First-principles data

scandium iron silicide (ScFeSi2) (space group Cmce) by r²SCAN => cell volume 1351 Å³, number of formula units Z 24, volume per atom 14.07 Å³
NaLaGe2O6 (space group Pmn21) by r²SCAN => cell volume (20 atoms) 212.8 Å³
strontium cobalt tungstate (Sr2CoWO6) (space group C2/m) by r2SCAN+U => cell volume 250.0 Å³, number of formula units Z 2, volume per atom 12.50 Å³
strontium magnesium iridium oxide (Sr3MgIrO6) (space group R-3c) by r²SCAN => cell volume (hexagonal axes, 66 atoms) 893.6 Å³
Sn3Ge2Si (space group P3m1) by GGA-PBEsol => cell volume (6 atoms) 168.2 Å³
tungsten molybdenum selenide (WMoSe4) (space group P-6m2) by GFN1-xTB (tight binding) => cell volume (6 atoms) 116.1 Å³, volume per atom 19.35 Å³
Sn7GeO8 (space group Cm) by rev-vdW-DF2 => cell volume 562.4 Å³, number of atoms in the cell 32, volume per atom 17.58 Å³
MoO2F (space group P4/mmm) by r2SCAN+rVV10 => cell volume 57.12 Å³, number of atoms in the cell 4
Ta3Ti2C5 (space group C2/m) by MACE-MPA-0 (machine-learned potential) => cell volume 215.5 Å³, number of atoms in the cell 20
strontium palladium gold nitride (Sr2PdAuN) (space group P4/mmm) by r²SCAN => cell volume (5 atoms) 111.9 Å³
lithium niobium oxide (Li5NbO5) (space group C2/m) by r²SCAN => cell volume (Z = 2) 213.0 Å³
dithallium tritelluride (Tl2Te3) (space group Cc) by optB88-vdW => cell volume (Z = 4) 721.0 Å³
fluorite-type platinum dialuminide (space group Fm-3m) by HSE => cell volume 205.9 Å³, number of atoms in the cell 12
BiSbSeTe2 (space group Pm) by r2SCAN+D3(BJ) => cell volume 321.0 Å³, number of formula units Z 2
rhombohedral diantimony tritelluride (space group R-3m) by MACE-MPA-0+D3(BJ) (machine-learned potential) => cell volume (hexagonal axes, 15 atoms) 472.9 Å³
LuGaHfO5 (space group P2/m) by r²SCAN => cell volume (64 atoms) 862.1 Å³